Formula & Symmetry & Functional & Reaction energy for H2 release in the random phase approximation [eV per molecule] \\
\hline
potassium aluminum hydride & P4/mmm & the RPA on a reaction (on r2SCAN's orbitals) & 0.23 \\